Simulation summary

At the HSEsol level, LiCd2AlS4 [Pm] shows a volume of the conventional unit cell (8 atoms) of 177.8 Å³ and a volume per atom of 22.22 Å³. At the optB88-vdW level, Al3Tl2P3S3 [Pm] shows a volume of the unit cell (11 atoms) of 264.8 Å³. At the optPBE-vdW level, AuLaO2 [R-3m] shows a volume of the conventional unit cell (hexagonal axes) of 237.7 Å³ and a number of atoms in the cell of 12. At the SevenNet-l3i5+D3(BJ) (machine-learned potential) level, MgTe2O5 [C2/c] shows a cell volume V of 450.2 Å³, a number of atoms in the cell of 32 and a volume per atom of 14.07 Å³. At the rVV10 level, CeB4 [P4/mbm] shows a cell volume (Z = 4) of 212.6 Å³. According to r²SCAN+U, RbCo(SeO4)2 [P-1] has a cell volume V (12 atoms) of 183.7 Å³. According to DFT (r2SCAN), Hg2GeF8 [C2/m] has a conventional cell volume (22 atoms) of 295.7 Å³ and a volume per atom of 13.44 Å³. At the PBEsol+D3 level, SnCN2H5I3 [Amm2] shows a unit cell volume (24 atoms) of 469.5 Å³ and a volume per atom of 19.56 Å³. At the HSE12 level, Nb2Ru6B [Fm-3m] shows a cell volume of 482.4 Å³ and a number of formula units Z of 4. At the DFT (PBEsol) level, Lu2C2N4O [C2/c] shows a volume of the unit cell of 396.0 Å³ and a number of atoms in the cell of 36. According to DFT (r2SCAN), Nb2Ru2SbAs [Pm] has a unit cell volume of 443.5 Å³ and a number of formula units Z of 4. At the AM05 level, tetragonal BaPbO3 shows a unit cell volume of 317.4 Å³ and a number of atoms in the cell of 20. According to r²SCAN+rVV10, BiAl2O5 [Pnnm] has a unit cell volume of 676.5 Å³ and a number of atoms in the cell of 64. According to r²SCAN+rVV10, Na2ThBr4Cl2 [P42/mnm] has a unit cell volume (Z = 2) of 570.6 Å³. According to r²SCAN+D3(BJ), BeCu3Te4 [P-43m] has a conventional cell volume of 190.6 Å³ and a number of formula units Z of 1. At the DFT (r2SCAN) level, RbSi2BO6 [P212121] shows a unit-cell volume of 511.6 Å³ and a number of formula units Z of 4. According to DFT (LDA), Laves phase CsBi2 [Fd-3m] has a volume of the unit cell (24 atoms) of 860.4 Å³. At the DFT (PBEsol) level, AuHg2AlSe4 [I-42m] shows a unit-cell volume of 421.8 Å³ and a number of formula units Z of 2. At the hybrid DFT (HSE06) level, HfTaNbSi6 [P2] shows a cell volume V of 134.0 Å³ and a number of formula units Z of 1. At the DFT (r2SCAN) level, IrGaSn3 [C2/m] shows a volume of the conventional unit cell of 446.0 Å³ and a number of formula units Z of 4. According to hybrid DFT (HSE06), Ca2HgGe [I4/mmm] has a unit-cell volume (Z = 2) of 206.3 Å³. At the rVV10 level, C4H10Te [P1] shows a unit cell volume (30 atoms) of 292.7 Å³ and a volume per atom of 9.756 Å³. According to r²SCAN+rVV10, Na3Cd4SbS8 [P-43m] has a unit cell volume of 458.4 Å³, a number of formula units Z of 1 and a volume per atom of 28.65 Å³. At the hybrid DFT (HSE06) level, Mg3Au2In3Ge [Cm] shows a unit cell volume of 395.1 Å³ and a number of atoms in the cell of 18.